First-principles data

At the r²SCAN level, La4PdGe2 (I-42d) shows a ⟨q_Bader⟩(La) of 1.34 e, a ⟨q_Bader⟩(Pd) of -1.67 e and a ⟨q_Bader⟩(Ge) of -1.85 e.
At the r²SCAN level, monoclinic hafnium tantalum carbide Hf2TaC (P21/m) shows an E_f of -0.54 eV atom⁻¹.
According to a fit to the RPA's screening (on r2SCAN's bands), orthorhombic SrGe2O5 (Pbam) has an inverse screening length of 1.45 Å⁻¹.
According to r²SCAN, orthorhombic copper vanadium oxide Cu3VO6 (Cmc21) has an rms displacement of Cu along the a axis at 298 K of 0.074 Å, a square root of the b-axis mean-square displacement of Cu at 298 K of 0.131 Å, a r.m.s. amplitude of thermal vibration of Cu along the c-axis at T = 298 K of 0.109 Å, an rms displacement of V along the a axis at 298 K of 0.083 Å, a square root of the b-axis mean-square displacement of V at 298 K of 0.089 Å and a r.m.s. amplitude of thermal vibration of V along the c-axis at T = 298 K of 0.082 Å.
According to GGA-PBEsol, monoclinic Ba2N2Br (C2/c) (-2.4% axial strain along [100] at fixed cross-section) has a lowest Γ-point phonon frequency excluding acoustic modes (imaginary reported as negative) of 65.76 cm^-1.
According to r²SCAN, orthorhombic Pt-Au-In compound PtAu14In (Amm2) has an In 5p electron count per atom (filled states) of 2.4 and an occupied In 5p band center relative to the Fermi level of -4.63 eV.
According to r²SCAN, Rb3ReO4 (Imm2) has an average volume per atom of 22.0 Å³ per atom.
According to r2SCAN+U, tetragonal calcium cadmium iron fluoride CaCdFeF6 (P42nm) has an EFG Vzz (Fe) of 18.2 ×10²¹ V/m² and a Fe quadrupolar asymmetry parameter ηQ of 0.27.